Calculations on a mercury vacancy in MgHg2S3 [Imm2, No. 44] (in the growth that favours it most) with r2SCAN+rVV10 with HSE06 band edges (remark: further charges may be stable) yield an E_f(q = +4, EF = E_VBM) of 0.56 eV, an E_f(q = +3, EF = E_VBM) of 0.90 eV, an E_f(q = +2, EF = E_VBM) of 0.95 eV, an E_f(q = +1, EF = E_VBM) of 1.67 eV, an E_f(q = 0, EF = E_VBM) of 2.02 eV and an E_f(q = -2, EF = E_VBM) of 3.54 eV.

With r2SCAN with HSE06 band edges, we obtain for a scandium vacancy in wolframite-type scandium tantalate (in the growth that favours it most) (remark: further charges may be stable) an E_f(q = +2, EF = E_VBM) of 3.28 eV, an E_f(q = +1, EF = E_VBM) of 4.68 eV, an E_f(q = 0, EF = E_VBM) of 6.43 eV, an E_f(q = -1, EF = E_VBM) of 7.89 eV and an E_f(q = -3, EF = E_VBM) of 10.63 eV.

With r2SCAN with HSE06 band edges, we obtain for O vacancy in Ba(NO3)Cl [Pnma] (site 8d at 0.07 0.55 0.35, in equilibrium with the phases into which the crystal would decompose) (remark: further charges may be stable) an E_f(q = +2, EF = E_VBM) of -0.72 eV, an E_f(q = +1, EF = E_VBM) of -0.29 eV and an E_f(q = 0, EF = E_VBM) of 1.02 eV.

With r2SCAN+rVV10 with HSE06 band edges, we obtain for an erbium-for-barium substitution in BaAl2Te4 [P4/nbm, No. 125] (in the growth that favours it most) an E_f(q = +1, EF = E_VBM) of -0.48 eV and an E_f(q = 0, EF = E_VBM) of 1.72 eV.

With r2SCAN with HSE06 band edges, we obtain for a silver interstitial in SrAgP [P6_3/mmc, No. 194] (in the growth that favours it most) (remark: further charges may be stable) an E_f(q = +1, EF = E_VBM) of 2.31 eV, an E_f(q = 0, EF = E_VBM) of 2.61 eV, an E_f(q = -1, EF = E_VBM) of 2.90 eV, an E_f(q = -2, EF = E_VBM) of 3.97 eV and an E_f(q = -3, EF = E_VBM) of 5.31 eV.

Calculations on interstitial W in ScWN3 [P21/m] (in equilibrium with the phases into which the crystal would decompose) with r2SCAN with HSE06 band edges (remark: further charges may be stable) yield an E_f(q = +5, EF = E_VBM) of -4.41 eV, an E_f(q = +4, EF = E_VBM) of -3.93 eV, an E_f(q = +3, EF = E_VBM) of -2.46 eV and an E_f(q = +1, EF = E_VBM) of 1.63 eV.

Calculations on a silicon vacancy in AlSiP3 [Pnma, No. 62] (in the growth that favours it most) with r2SCAN with HSE06 band edges yield an E_f(q = +2, EF = E_VBM) of 1.38 eV and an E_f(q = +1, EF = E_VBM) of 2.00 eV.

With r2SCAN with HSE06 band edges, we obtain for an oxygen vacancy in Ca2PdO4 [Pbam, No. 55] (site 4g at 0.21 0.05 0, in equilibrium with the phases into which the crystal would decompose) (remark: further charges may be stable) an E_f(q = +1, EF = E_VBM) of 2.14 eV, an E_f(q = 0, EF = E_VBM) of 2.00 eV, an E_f(q = -1, EF = E_VBM) of 3.65 eV and an E_f(q = -2, EF = E_VBM) of 5.98 eV.

Calculations on S vacancy in HfS2 [R-3m] (site 6c at 0 0 0.21, in the growth that favours it most) with r2SCAN+rVV10 with HSE06 band edges (remark: further charges may be stable) yield an E_f(q = +2, EF = E_VBM) of -0.72 eV and an E_f(q = +1, EF = E_VBM) of 0.73 eV.

Calculations on Se vacancy in BiRuSe [P21/c] (in the growth that favours it most) with r2SCAN with HSE06 band edges yield an E_f(q = -1, EF = E_VBM) of 3.60 eV and an E_f(q = -2, EF = E_VBM) of 4.26 eV.

Calculations on a calcium-for-lithium substitution in beta-lithium phosphate [Pmn2_1, No. 31] (site 2a at 0 0.16 0, in the growth that favours it most) with r2SCAN with HSE06 band edges yield an E_f(q = +1, EF = E_VBM) of -3.24 eV, an E_f(q = 0, EF = E_VBM) of 3.83 eV and an E_f(q = -1, EF = E_VBM) of 9.93 eV.

With r2SCAN+rVV10 with HSE06 band edges, we obtain for a sulfur vacancy in Cd2ZnSe2S [Cmc2_1, No. 36] (in the growth that favours it most) (remark: further charges may be stable) an E_f(q = +2, EF = E_VBM) of -0.37 eV, an E_f(q = +1, EF = E_VBM) of 0.81 eV and an E_f(q = 0, EF = E_VBM) of 1.28 eV.

With r2SCAN with HSE06 band edges, we obtain for antisite copper on the germanium sublattice in orthorhombic copper cadmium germanium sulfide (in the growth that favours it most) an E_f(q = -3, EF = E_VBM) of 5.83 eV.

Calculations on a nitrogen-for-oxygen substitution in Ba2Mg(BO3)2 [R-3m, No. 166] (in the growth that favours it most) with r2SCAN with HSE06 band edges yield an E_f(q = +1, EF = E_VBM) of 1.32 eV, an E_f(q = 0, EF = E_VBM) of 2.14 eV and an E_f(q = -1, EF = E_VBM) of 4.91 eV.

Calculations on an oxygen-for-nitrogen substitution in anti-ReO3 copper nitride (in equilibrium with the phases into which the crystal would decompose) with r2SCAN with HSE06 band edges yield an E_f(q = 0, EF = E_VBM) of 0.99 eV.

With r2SCAN+rVV10 with HSE06 band edges, we obtain for Al on Te's site in TeSe2 [R-3m] (in the growth that favours it most) (remark: further charges may be stable) an E_f(q = 0, EF = E_VBM) of 0.39 eV and an E_f(q = -1, EF = E_VBM) of 0.39 eV.